[HSE06 + spin-orbit coupling] AlGaN (87.5% Al)/AlGaN (31.25% Al) interface, coherently strained to (0001)-oriented GaN (remark: this method failed a lab check: barrier for holes): hole barrier from Al0.875Ga0.125N into Al0.3125Ga0.6875N = -0.247 eV
[HSE06 + spin-orbit coupling] AlGaAs (6.25% Al)/Ge interface, coherently strained to (110)-oriented GaAs: hole barrier from Al0.0625Ga0.9375As into Ge = -0.628 eV, calculated energy gap of Al0.0625Ga0.9375As = 1.38 eV, calculated energy gap of Ge = 0.711 eV
[a dielectric-dependent hybrid + spin-orbit coupling] PbTi0.25Ge0.75O3/NaSbO3 interface, coherently strained to (001)-oriented LSAT: hole barrier from PbTi0.25Ge0.75O3 into NaSbO3 = 1.81 eV, calculated energy gap of PbTi0.25Ge0.75O3 = 2.77 eV, calculated energy gap of NaSbO3 = 3.63 eV
[HSE06 + spin-orbit coupling] ZnO/CdZnO (18.75% Cd) interface, coherently strained to (0001)-oriented Cd0.25Zn0.75O (remark: this method failed a lab check: barrier for holes): hole barrier from ZnO into Cd0.1875Zn0.8125O = -0.124 eV
[HSE06 + spin-orbit coupling] CdZnO (12.5% Cd)/Mg0.1875Cd0.125Zn0.6875O interface, coherently strained to (0001)-oriented Cd0.125Zn0.875O (remark: this method failed a lab check: barrier for holes): hole barrier from Cd0.125Zn0.875O into Mg0.1875Cd0.125Zn0.6875O = 0.158 eV
[a dielectric-dependent hybrid + spin-orbit coupling] K0.5Na0.5Ta0.25Nb0.75O3/SrSnO3 interface, coherently strained to (001)-oriented SrSnO3: hole barrier from K0.5Na0.5Ta0.25Nb0.75O3 into SrSnO3 = 0.762 eV, calculated energy gap of K0.5Na0.5Ta0.25Nb0.75O3 = 2.980 eV, calculated energy gap of SrSnO3 = 4.281 eV
[a dielectric-dependent hybrid + spin-orbit coupling] YGa0.25Lu0.75O3/LaAl0.75Lu0.25O3 on YGa0.25Lu0.75O3(001): hole barrier from YGa0.25Lu0.75O3 into LaAl0.75Lu0.25O3 = 0.151 eV, calculated energy gap of YGa0.25Lu0.75O3 = 5.910 eV, calculated energy gap of LaAl0.75Lu0.25O3 = 6.086 eV
[HSE06 + spin-orbit coupling] Al0.125Ga0.875P0.625Sb0.375/In0.875Ga0.125P on InP(001): hole barrier from Al0.125Ga0.875P0.625Sb0.375 into In0.875Ga0.125P = 0.628 eV, calculated energy gap of Al0.125Ga0.875P0.625Sb0.375 = 0.989 eV, calculated energy gap of In0.875Ga0.125P = 1.345 eV
[a dielectric-dependent hybrid + spin-orbit coupling] Ba0.5Sr0.5TiO3/Ba0.5Ca0.5Hf0.75Ge0.25O3 on SrHf0.25Ti0.75O3(001): hole barrier from Ba0.5Sr0.5TiO3 into Ba0.5Ca0.5Hf0.75Ge0.25O3 = 0.599 eV, calculated energy gap of Ba0.5Sr0.5TiO3 = 3.285 eV, calculated energy gap of Ba0.5Ca0.5Hf0.75Ge0.25O3 = 6.226 eV
[HSE06 + spin-orbit coupling] CdS0.75Te0.25/In0.5Al0.1875Ga0.3125As0.5625P0.4375 on InP(110): hole barrier from CdS0.75Te0.25 into In0.5Al0.1875Ga0.3125As0.5625P0.4375 = -0.450 eV, calculated energy gap of CdS0.75Te0.25 = 1.38 eV, calculated energy gap of In0.5Al0.1875Ga0.3125As0.5625P0.4375 = 1.15 eV
[a dielectric-dependent hybrid + spin-orbit coupling] AgNbO3/LaGaO3 interface, coherently strained to (001)-oriented AgNbO3: hole barrier from AgNbO3 into LaGaO3 = 0.867 eV, calculated energy gap of AgNbO3 = 2.26 eV, calculated energy gap of LaGaO3 = 5.69 eV
[a dielectric-dependent hybrid + spin-orbit coupling] AgTa0.75Nb0.25O3/K0.5Na0.5Ta0.75Nb0.25O3 interface, coherently strained to (001)-oriented AgTa0.75Nb0.25O3: hole barrier from AgTa0.75Nb0.25O3 into K0.5Na0.5Ta0.75Nb0.25O3 = 0.740 eV, calculated energy gap of AgTa0.75Nb0.25O3 = 2.903 eV, calculated energy gap of K0.5Na0.5Ta0.75Nb0.25O3 = 3.666 eV